{"formula": "ordered Rb0.5K0.5FeI4", "sg": "C2/m, #12", "xc": "r2SCAN+U+rVV10 shifted to the HSE06 gap", "long-wavelength refractive index": 2.02, "high-frequency relative permittivity": 4.08, "n at 589 nm": 2.33, "long-wavelength Δn": 0.060, "birefringence Δn at 589 nm": 0.104, "lowest photon energy with direct absorption coefficient α_dir ≥ 1 μm⁻¹ [eV]": 2.33}
{"formula": "LaCoGeSi2", "sg": "I4mm", "xc": "DFT (r2SCAN)", "reflectivity at 450 nm [%]": 52, "reflectivity at 550 nm [%]": 55, "reflectivity at 633 nm [%]": 55, "reflectivity at 650 nm [%]": 55}
{"formula": "rock-salt LiF(100)/trigonal SrZn2P2(10-11) stack", "xc": "r2SCAN+rVV10", "ideal work of separation [J/m²]": 0.327, "minimum interfacial distance [Å]": 2.66, "interface dipole potential [eV]": -0.800}
{"formula": "Al4Sb3As", "sg": "P-43m", "case": "Sb vacancy, in the growth that favours it most", "xc": "r2SCAN+rVV10 with HSE06 band edges", "remark": "further charges may be stable", "defect formation energy at the valence band maximum (q = +3) [eV]": 2.73, "defect formation energy at the valence band maximum (q = +2) [eV]": 2.77, "defect formation energy at the valence band maximum (q = +1) [eV]": 2.57, "defect formation energy at the valence band maximum (q = 0) [eV]": 3.18, "defect formation energy at the valence band maximum (q = -1) [eV]": 3.66, "defect formation energy at the valence band maximum (q = -2) [eV]": 5.14}
{"formula": "CsKMgF4", "sg": "I4mm, #107", "xc": "DFT (r2SCAN)", "ab-plane effective electron mass [m0]": 0.58, "electron effective mass along [001] [m0]": 0.57}
{"formula": "IrSi2", "sg": "P-62m, #189", "case": "same cell size and shape as IrGa2", "xc": "DFT-PBEsol", "mean NN distance [Å]": 2.583, "average distance from the Si site to its first coordination shell [Å]": 2.799}
{"formula": "YInOSe2", "sg": "Aem2, #39", "case": "same cell size and shape as LaInOSe2", "xc": "hybrid DFT (HSE06)", "theoretical direct gap E_g,dir [eV]": 1.805}
{"formula": "MgIrF6", "sg": "R-3, #148", "xc": "r2SCAN+SOC", "anisotropy constant K [MJ/m³]": -25.4, "anisotropy energy E_ani [meV per magnetic atom]": -16, "magnetization due to electron spin [T]": 0.12}
{"formula": "CuInSn", "sg": "P42/mmc", "xc": "DFT (r2SCAN)", "lattice parameter a [Å]": 4.476, "cell parameter along the c axis [Å]": 6.405, "mass per unit volume [g/cc]": 7.689, "mean NN distance [Å]": 2.752, "shortest interatomic distance [Å]": 2.752}
{"formula": "SbS2", "sg": "C2/m, #12", "xc": "r2SCAN+SOC", "Seebeck coefficient along the most conductive principal axis at 600 K without doping [uV/K]": -153, "Seebeck coefficient along the most conductive principal axis at 900 K without doping [uV/K]": -128, "intrinsic S at T = 600 K along the principal axis with the second-largest σ [uV/K]": 522, "intrinsic S at T = 900 K along the principal axis with the second-largest σ [uV/K]": 344, "Seebeck coefficient S of the undoped material at 600 K along the principal axis of lowest conductivity [uV/K]": -412, "Seebeck coefficient S of the undoped material at 900 K along the principal axis of lowest conductivity [uV/K]": -212}
{"formula": "Au3Ga", "sg": "Pnma, #62", "xc": "DFT (r2SCAN)", "DOS within ~0.4 eV of E_F [states/eV per atom]": 0.231}
{"formula": "VFeF6", "sg": "R-3, #148", "case": "biaxial ε_∥ = -1%, (0001) plane", "xc": "MACE-MPA-0 (machine-learned potential)", "min. optical phonon freq. at Γ (imag. as negative) [cm^-1]": 58.33}
{"formula": "Sr5Ga4", "sg": "C2/m, #12", "xc": "DFT (r2SCAN)", "partial DOS of Sr 4d states at E_F per eV and Sr atom": 0.43, "partial DOS of Ga 4s states at E_F per eV and Ga atom": 0.011, "partial DOS of Ga 4p states at E_F per eV and Ga atom": 0.68}
{"formula": "CdH2SCl2", "sg": "Cmc21", "xc": "hybrid DFT (HSE06)", "theoretical min. direct gap [eV]": 4.84, "theoretical band-gap energy (incl. SOC) [eV]": 4.73}
{"formula": "CaLu1.5Al0.5O4", "sg": "Pnma, #62", "case": "randomly substituted solid solution", "xc": "DFT (r2SCAN)", "mixing energy per atom (ΔE_mix) [meV per atom]": 52.6, "interaction parameter Ω [eV per shared site]": 0.982, "mass per unit volume [g/cc]": 7.35, "(V − V_Vegard)/V_Vegard [%]": 1.1}
{"formula": "V4N3", "sg": "I4/mmm", "xc": "DFT (r2SCAN)", "E_f [eV per atom]": -1.1}